| Crystal | Method | Interfacial energy [J/m2] |
|---|---|---|
| HfN/SiGe(110) Schottky contact | r2SCAN | 1.37 |
| TaRh3/GaN(0001) Schottky contact | r2SCAN | 1.83 |
| Hf on GaAs(110) | r2SCAN | -0.41 |
| TaV2/CdS(000-1) Schottky contact | r2SCAN | -0.35 |
| Cr/AlSb(001) Schottky contact | r2SCAN | 1.52 |
| Ca/BeTe(001) Schottky contact | r2SCAN | -2.33 |
| TiAl/CdS(0001) Schottky contact | r2SCAN | -0.42 |
| ZrSi/GaP(100) Schottky contact | r2SCAN | 0.84 |
| RhSi/F-terminated diamond(111) Schottky contact | r2SCAN | -3.97 |
| ZrAl3 on GaN(000-1) | r2SCAN | 0.32 |
| PtIn2 on ZnO(0001) | r2SCAN | 1.23 |
| LuSi/AlGaN2(10-10) Schottky contact | r2SCAN | 1.01 |
| α-FeSi2 on β-Ga2O3(-201) | r2SCAN | -1.49 |
| Nb/ZnS(001) Schottky contact | r2SCAN | -0.588 |
| Ta2Si/Si(100) Schottky contact, with Ba segregation | r2SCAN | 1.31 |
| Sc3Si5/Si(100) Schottky contact, with Hf segregation | r2SCAN | 0.75 |
| Nb3Ga/N-terminated diamond(100) Schottky contact | r2SCAN | 2.25 |
| Cu/ZnSe(001) Schottky contact | r2SCAN | 1.17 |
| HfGa3/Si(100) Schottky contact | r2SCAN | 1.08 |
| ZrOs/Si(100) Schottky contact | r2SCAN | 0.84 |
| ScSi/ZnSe(110) Schottky contact | r2SCAN | -0.64 |
| PtSi on Si(110), with segregated Sn | r2SCAN | 0.74 |
| ZrN/BeTe(110) Schottky contact | r2SCAN | 1.43 |
| NiZn/SiGe(100) Schottky contact | r2SCAN | 0.65 |